{"formula": "Ta4V5Cr3 intermetallic", "sg": "P-6m2, #187", "case": "spin-orbit: if heavy", "xc": "Eliashberg theory (on r²SCAN's linear response, with PBEsol's spin-orbit correction)", "superconducting Tc within the isotropic approximation to Eliashberg theory [K]": 0.0, "superconducting transition temperature from anisotropic Eliashberg theory in r2SCAN, including any correction for spin-orbit coupling [K]": 0.0, "electron-phonon interaction constant λ": 0.23, "logarithmic average phonon frequency ω_log in r2SCAN, including any spin-orbit correction [meV]": 22.7, "electronic heat capacity coefficient calculated with r2SCAN, after any correction for spin-orbit interaction [mJ/(mol K²)]": 17.67, "λ × mean-squared phonon energy from r2SCAN (SOC correction included, if any) [meV²]": 170}
{"formula": "strontium rhodium iridium boride (Sr2Rh4IrB4)", "sg": "Fmmm, #69", "case": "spin-orbit: if heavy", "xc": "Eliashberg theory (on r²SCAN's linear response, with PBEsol's spin-orbit correction)", "superconducting Tc within the isotropic approximation to Eliashberg theory [K]": 4.2, "superconducting transition temperature from anisotropic Eliashberg theory in r2SCAN, including any correction for spin-orbit coupling [K]": 6.7, "electron-phonon interaction constant λ": 0.59, "logarithmic average phonon frequency ω_log in r2SCAN, including any spin-orbit correction [meV]": 27.7, "electronic heat capacity coefficient calculated with r2SCAN, after any correction for spin-orbit interaction [mJ/(mol K²)]": 17.66, "r2SCAN London penetration depth λL in the clean limit, including any SOC correction [nm]": 74}
{"formula": "aluminum sulfide (Al3S4)", "sg": "Fd-3m, #227", "xc": "isotropic Eliashberg theory in r²SCAN", "superconducting Tc within the isotropic approximation to Eliashberg theory [K]": 0.4}
{"formula": "lanthanum copper phosphide (LaCu2P2)", "sg": "I4/mmm, #139", "xc": "isotropic Eliashberg theory in r²SCAN", "superconducting Tc within the isotropic approximation to Eliashberg theory [K]": 0.8}
{"formula": "Pb2La4Cl3", "sg": "P-3m1", "xc": "isotropic Eliashberg theory in PBEsol", "superconducting Tc within the isotropic approximation to Eliashberg theory [K]": 0.2}
{"formula": "ScHf5N5", "sg": "C2/m", "xc": "isotropic Eliashberg theory in r²SCAN", "superconducting Tc within the isotropic approximation to Eliashberg theory [K]": 2.0}
{"formula": "Er2Pd3Ga5 intermetallic", "sg": "Cmc2_1, #36", "xc": "isotropic Eliashberg theory in r²SCAN", "superconducting Tc within the isotropic approximation to Eliashberg theory [K]": 1.1}
{"formula": "ordered TbSe0.5S0.5", "sg": "R-3m, #166", "xc": "isotropic Eliashberg theory in r²SCAN", "superconducting Tc within the isotropic approximation to Eliashberg theory [K]": 0.3}
{"formula": "palladium beryllium silicide (Pd2BeSi)", "sg": "P2_1, #4", "case": "spin-orbit: if heavy", "xc": "isotropic Eliashberg theory in r²SCAN", "superconducting Tc within the isotropic approximation to Eliashberg theory [K]": 0.0}